Computed values

Task: estimate the SCAN result for trippkeite CuAs2O4.
Answer: bulk modulus B0 39 GPa